Calculated properties

Sr2Sn3Bi3 (R-3m); r2SCAN; unit cell volume (hexagonal axes) 733.4 Å³; number of formula units Z 3